First-principles data

HSE06 predicts that the point defect F_Te in rhombohedral MgCdTeSe (No. 160) has a transition level above valence band (+1/-1) of 1.04 eV and a transition level below conduction band (+1/-1) of 0.79 eV. r2SCAN with HSE06 band edges predicts that As vacancy in Ti2RhIrAs2 (Pm) (site 1b at 0.12 0.5 0.88) (remark: further charges may be stable) has a transition level above valence band (-2/-3) of 1.28 eV and a transition level below conduction band (-2/-3) of 0.44 eV. HSE06 predicts that the point defect V_U in ReO3-type uranium(VI) oxide (remark: The perfect crystal gains by a distortion that a defect or a carrier set off in another calculation, so it is probably unstable at 0 K, and these numbers are for the undistorted form) has a transition level above valence band (-2/-6) of 2.00 eV and a transition level below conduction band (-2/-6) of 1.24 eV. HSE06 predicts that the point defect La_Ba in monoclinic Ba3Bi2(PO4)4 (No. 15) (4e (0, 0.05, 0.25)) has a transition level above valence band (+1/-1) of 4.10 eV and a transition level below conduction band (+1/-1) of 1.43 eV. r2SCAN+rVV10 with HSE06 band edges gives the point defect Sr_Ag in monoclinic Ag2CdSnSe3S (No. 8) a transition level above valence band (+1/0) of 0.81 eV and a transition level below conduction band (+1/0) of 0.01 eV. r2SCAN with HSE06 band edges gives Sr on Sc's site in SrSc2S4 (Pnma) (site 4c at 0.06 0.25 0.39) (remark: further charges may be stable) a transition level above valence band (0/-1) of 0.29 eV and a transition level below conduction band (0/-1) of 2.04 eV. HSE06 gives Cl on O's site in amorphous Ta2O5 (mean over sites) (remark: this method failed its lab check; a learned potential made the glass; the carrier often lies away from the defect) a transition level above valence band (0/-1) of 4.31 eV, a transition level below conduction band (0/-1) of 0.58 eV, a transition level above valence band (+1/-1) of 4.43 eV and a transition level below conduction band (+1/-1) of 0.46 eV. HSE06 predicts that O vacancy in Sr5Ga6O14 (P21/c) (site 4e at 0.1 0.18 0.84) (remark: further charges may be stable) has a transition level above valence band (+2/0) of 2.77 eV and a transition level below conduction band (+2/0) of 1.99 eV. HSE06 predicts that the point defect Au_i in monoclinic hafnia (No. 14) (remark: further charges may be stable) has a transition level above valence band (+3/+2) of 2.04 eV, a transition level below conduction band (+3/+2) of 3.68 eV, a transition level above valence band (+2/+1) of 2.11 eV, a transition level below conduction band (+2/+1) of 3.61 eV, a transition level above valence band (+1/-1) of 3.86 eV and a transition level below conduction band (+1/-1) of 1.86 eV. DD-RSH-CAM gives the point defect Li_Sr in rhombohedral SrCaTeSe (No. 160) (remark: further charges may be stable) a transition level above valence band (0/-1) of 0.37 eV and a transition level below conduction band (0/-1) of 2.54 eV. HSE06 predicts that the point defect Y_i in orthorhombic Y2TiO5 (remark: further charges may be stable) has a transition level above valence band (+3/+2) of 3.60 eV and a transition level below conduction band (+3/+2) of 1.59 eV. r2SCAN with HSE06 band edges predicts that the point defect As_i in orthorhombic SbO(AsO4) (No. 19) (remark: further charges may be stable) has a transition level above valence band (+3/+1) of 2.03 eV and a transition level below conduction band (+3/+1) of 1.94 eV. r2SCAN with HSE06 band edges predicts that the point defect V_As in nowackiite (Cu6Zn3As4S12) (Wyckoff position 9b at (0.16, 0.12, 1.0)) has a transition level above valence band (-2/-3) of 1.58 eV and a transition level below conduction band (-2/-3) of 0.06 eV. PBE0 gives the point defect Li_Al in α-aluminum oxide a transition level above valence band (0/-1) of 1.58 eV and a transition level above valence band (-1/-2) of 1.84 eV. r2SCAN with HSE06 band edges gives the point defect V_O in orthorhombic Mg5(BO3)3F (No. 62) (8d site (0.01, 0.14, 0.81)) (remark: further charges may be stable) a transition level above valence band (+2/0) of 3.78 eV, a transition level below conduction band (+2/0) of 3.49 eV, a transition level above valence band (0/-1) of 6.88 eV and a transition level below conduction band (0/-1) of 0.38 eV. r2SCAN+rVV10 with HSE06 band edges predicts that the point defect Li_Cd in rhombohedral CdIn4P4Se (No. 160) has a transition level above valence band (0/-1) of 0.06 eV and a transition level below conduction band (0/-1) of 1.19 eV. HSE06 predicts that the point defect H_i in rhombohedral ordered Cd0.8Zn0.2Se (No. 160) (remark: further charges may be stable) has a transition level above valence band (+1/-1) of 1.47 eV and a transition level below conduction band (+1/-1) of 0.10 eV. DD-RSH-CAM predicts that the point defect V_S in trigonal In2SeS2 (No. 164) (remark: further charges may be stable; By its imaginary polar vibration the perfect crystal would distort at 0 K, and these numbers are for the undistorted form) has a transition level above valence band (+2/+1) of 1.30 eV, a transition level below conduction band (+2/+1) of 0.00 eV, a transition level above valence band (+1/0) of 1.30 eV and a transition level below conduction band (+1/0) of 0.00 eV. HSE06 predicts that vanadium at the calcium position in orthorhombic Ca3AsN (No. 62) (multiplicity 4, Wyckoff letter c, fractional position 0.01, 0.25, 0.04) has a transition level above valence band (+2/+1) of 0.67 eV, a transition level below conduction band (+2/+1) of 1.03 eV, a transition level above valence band (+1/0) of 1.24 eV and a transition level below conduction band (+1/0) of 0.46 eV. DD-RSH-CAM predicts that the point defect Si_Ga in monoclinic strontium gallate (No. 14) (4e (0.26, 0.61, 0.93)) (remark: further charges may be stable) has a transition level above valence band (+1/-1) of 6.23 eV and a transition level below conduction band (+1/-1) of 0.39 eV. DD-RSH-CAM predicts that Zr on Tb's site in Sr2TbAlSe5 (Cmc21) (remark: further charges may be stable; 4f levels left out) has a transition level above valence band (+1/0) of 2.23 eV and a transition level below conduction band (+1/0) of 0.67 eV. DD-RSH-CAM gives the point defect V_Te in hexagonal gallium(II) telluride a transition level above valence band (0/-1) of 0.65 eV, a transition level below conduction band (0/-1) of 0.45 eV, a transition level above valence band (-1/-2) of 0.95 eV and a transition level below conduction band (-1/-2) of 0.15 eV. r2SCAN with HSE06 band edges gives the point defect Cl_O in double perovskite NaCa2IO6 (4e (0.26, 0.73, 0.43)) a transition level above valence band (+1/0) of 3.17 eV, a transition level below conduction band (+1/0) of 1.72 eV, a transition level above valence band (0/-1) of 3.63 eV and a transition level below conduction band (0/-1) of 1.26 eV. DD-RSH-CAM predicts that the point defect V_I in monoclinic Ba3S4I2 (No. 15) has a transition level above valence band (+1/-1) of 1.91 eV and a transition level below conduction band (+1/-1) of 2.21 eV.